Calculated properties

formula; symmetry; functional; heat capacity at constant pressure at 300 K by PBEsol [J/(mol K)]
CsCl-type PdLu; -; PBEsol, quasi-harmonic to first order, at constant pressure, with the electrons' part, if any; 51.0
SnOsNb; F-43m, cubic; PBEsol, quasi-harmonic to first order, at constant pressure; 75.0
layered perovskite MgK2F4; -; PBEsol, quasi-harmonic to first order, at constant pressure, with the electrons' part, if any; 161.7
PrOs2Si2; I4/mmm; PBEsol, quasi-harmonic to first order, at constant pressure; 114.0